DFT results

Crystal & Space group & Case & Theory & Remark & Result \\
\hline
Ag2In2SeS3 & C2 & Ni on In's site & r²SCAN+rVV10 with HSE06 band edges & - & emission width at 300 K (hole capture at charge -1) 0.22 eV \\
amorphous Al$_{0.73}$Nb$_{0.27}$O$_{x}$ & - & - & r²SCAN+rVV10 & a learned potential made the glass & harmonic heat capacity (100 K) 0.203 J/(g K); harmonic heat capacity (150 K) 0.343 J/(g K); harmonic heat capacity (200 K) 0.463 J/(g K); harmonic heat capacity (250 K) 0.560 J/(g K); harmonic heat capacity (300 K) 0.636 J/(g K); harmonic heat capacity (400 K) 0.739 J/(g K) \\
monoclinic Sr$_{4}$Ca$_{3}$Zn$_{2}$ & C2/m, monoclinic & - & DFT (r2SCAN) & - & log moment slope with log volume -0.28; hydrostatic bulk modulus 17.0 GPa \\
Mo(110) coating on Nb$_{2}$O$_{5}$(100) (B-type pentoxide structure) & - & - & r²SCAN+rVV10 & this method failed a lab check: a work of adhesion's change between two substrates & work of separation 2.13 J/m²; work of adhesion (at most twice the metal's surface energy) 2.13 J/m²; contact angle 112 degrees \\